| formula | space group | functional | formation energy [eV per atom] |
|---|---|---|---|
| Zr2HfCaN4 | No. 74 | r²SCAN | -1.84 |